Crystal	Symmetry	System	Method	Result
GaAl4Sb5	Imm2	Sb on Al's site, site 4d at 0 0.4 0.0, in the growth that favours it most	r²SCAN+rVV10 with HSE06 band edges	formation energy with Fermi level in mid gap 1.58 eV
TaHfSi	P4/nmm, tetragonal	-	HSE06	calculated band gap 0.00 eV